Within r2SCAN meta-GGA, ErNbSi [I4/mmm] is found to have a volume of the unit cell of 241.8 Å³ and a number of formula units Z of 4.
Within r2SCAN+U, Na4Mn2(P2O7)F6 [P2/c] is found to have a cell volume (Z = 2) of 509.0 Å³ and a volume per atom of 12.12 Å³.